Simulation summary

amorphous SiO2/largely crystalline HfO2 with a mixed oxide layer of 75% Mg and 25% Ta by r2SCAN meta-GGA (remark: a learned potential made the glass) → threshold voltage shift -0.267 V, thickness increment Δt 1.932 Å, energy per cation with respect to the bulk crystalline oxide 0.074 eV
amorphous SiO2/largely crystalline HfO2 with an oxide layer of 50% Ba and 50% Mg, at 10.9×10¹⁴ cations/cm² by r2SCAN meta-GGA (remark: a learned potential made the glass; this method failed its lab check) → threshold voltage shift -1.386 V, thickness increment Δt 3.462 Å, energy per cation with respect to the bulk crystalline oxide -0.653 eV